DFT results

With EAM (force field), we obtain for AgCu [R-3m] (remark: without LO-TO splitting) a highest-frequency Γ mode without LO–TO splitting of 210 cm^-1.